Computed values

NbReB2 [Amm2] / r²SCAN / unit cell volume (Z = 2) 84.64 Å³ / volume per atom 10.58 Å³
ScPb2TaSe6 [Fm-3m] / SevenNet-l3i5 (machine-learned potential) / unit cell volume 1098 Å³ / number of formula units Z 4
Ti2Nb3Fe [R-3m] / GGA-PBEsol / unit cell volume (hexagonal axes, Z = 3) 298.5 Å³
RbCsS [R-3m] / HSE / unit-cell volume (hexagonal axes, Z = 6) 763.9 Å³
Ge3Si [P3m1] / LDA / volume of the unit cell (8 atoms) 169.3 Å³
CaTiSeO6 [P-31c] / r²SCAN / volume of the unit cell 215.6 Å³ / number of formula units Z 2
Zn4IrY [F-43m] / r²SCAN / unit cell volume 366.5 Å³ / number of atoms in the cell 24
Mn3ReO6 [P21/c] / r²SCAN+U / unit cell volume (Z = 2) 220.6 Å³
SrCoZn [Imma] / r²SCAN / unit cell volume (Z = 4) 239.2 Å³
W4SeS7 [Cm] / PBE+D3(BJ) / unit cell volume 424.9 Å³ / number of formula units Z 2
Hf3SrBa2O9 [P4/mmm] / GGA-PBE / cell volume V 220.3 Å³ / number of atoms in the cell 15
NaMoO6I [P21] / r²SCAN / volume of the unit cell (Z = 2) 268.7 Å³ / volume per atom 14.93 Å³
MoWV2Si4 [Pmm2] / HISS (remark: doubtful: it relaxed to a cell whose proportions differ from the given one's by over 8%) / unit cell volume 109.4 Å³ / number of atoms in the cell 8
AuPtTi2 [Cmmm] / r²SCAN / unit cell volume (Z = 2) 126.7 Å³ / volume per atom 15.84 Å³
Al2Se2Te [R3m] / PBE+D3(BJ) / unit cell volume (hexagonal axes, Z = 3) 340.8 Å³
Ca2Pd3Bi2 [C2/m] / r²SCAN / unit cell volume 322.7 Å³ / number of atoms in the cell 14